DFT results

YFe4Co4Ni4 (I4/mmm); DFT (r2SCAN); crystal density 8.15 g/cm3; energy above the lowest-energy combination of other phases 163 meV/atom; cohesive energy 4.73 eV/atom; DOS at E<sub>F</sub> 0.99 per eV per atom
orthorhombic Mn<sub>7</sub>Cs<sub>2</sub>Sb<sub>4</sub>Te<sub>2</sub> (Cmm2); r2SCAN+rVV10; crystal density 5.26 g/cm3; cohesive energy 3.28 eV/atom